* monoclinic Sr$_3$Pt$_4$Zn$_7$ (C2/m, #12): DFT-r2SCAN ⟨V$_{Bader}$⟩(Sr) 17.5 Å³, ⟨V$_{Bader}$⟩(Pt) 26.8 Å³, ⟨V$_{Bader}$⟩(Zn) 16.3 Å³
* monoclinic Fr$_4$BiBr (C2/c, #15): r2SCAN+rVV10 magnitude of C$_Q$(Br) 47.1 MHz, highest nuclear quadrupole resonance frequency of bromine 23.6 MHz